Crystal, Symmetry, Functional, Result
BeGeAs2, "I-42d, tetragonal", r²SCAN, unit cell volume 316.3 Å³; number of formula units Z 4
Sr2HoBiO6, "P21/c, monoclinic", r²SCAN, unit cell volume 294.8 Å³; number of atoms in the cell 20; volume per atom 14.74 Å³
HgZn2SSe2, "Imm2, orthorhombic", Stillinger-Weber (force field), unit cell volume (12 atoms) 282.5 Å³; volume per atom 23.54 Å³
VCoSi4, R-3m, GGA-PBEsol, "unit cell volume (hexagonal axes, 18 atoms) 245.8 Å³"